Formula & Symmetry & Functional & Unit cell volume [Å³] & Number of formula units Z \\
\hline
NaLi3O2 & P4/nmm & r²SCAN & 107.0 & 2 \\